Calculated properties

[r²SCAN] Y(CO₃)F in P6̄2m: formation energy relative to the convex hull = 44 meV/atom, cohesive energy E_c = 6.39 eV/atom, volumetric mass density = 4.30 g/cm3
[r²SCAN] CuZrO₃ in P2₁: formation energy = -2.5 eV/atom
[r2SCAN+rVV10] CsEr₂Ag₃Te₅ in Cmcm: 44 component of the elastic stiffness tensor in Voigt notation = 20.1 GPa, 55 component of the elastic stiffness tensor in Voigt notation = 18.5 GPa, 66 component of the elastic stiffness tensor in Voigt notation = 18.2 GPa
[r2SCAN with HSE06 band edges] CdZn₄S₅ in P3m1, Hᵢ defect, in the growth that favours it most: formation energy with the Fermi level at midgap = 1.90 eV
[r²SCAN] Cr3Si-type Nb₃Sb: electron-phonon interaction constant λ_el-ph = 0.35, relative contribution of the three lowest phonon branches to λ = 12 %, T_c = 0.12 K, anisotropic T_c = 0.00 K, critical temperature T_c estimated with McMillan's equation = 0.14 K, Allen–Dynes T_c = 0.14 K [expt.: electron–phonon coupling constant 0.3 (A-15, average over Fermi surface, heat capacity), superconducting temperature 0.2 K (A15)]
[r2SCAN+U] BaVF₆ in C2/m: closest V–F contact distance = 1.84 angstrom, closest Ba–F contact distance = 2.76 angstrom
[r²SCAN] Bi2(SeO3)3 in P21/c, (100) surface, ending in O over Se: unoccupied surface-state position below the conduction band edge = 0.15 eV, directionally averaged tensile surface stress = 0.4 N/m
[r²SCAN] Ti₂O in Pnnm: mean atoms-in-molecules (AIM) charge on Ti = 0.73 e, mean atoms-in-molecules (AIM) charge on O = -1.46 e